| Compound | Symmetry | System | Method | Emission width at 300 K (hole capture at charge 0) [eV] |
|---|---|---|---|---|
| B3HoLi6O9 | P21/c, monoclinic | O vacancy, Wyckoff position 4e at (0.41, 0.55, 0.32) | r²SCAN with HSE06 band edges | 0.97 |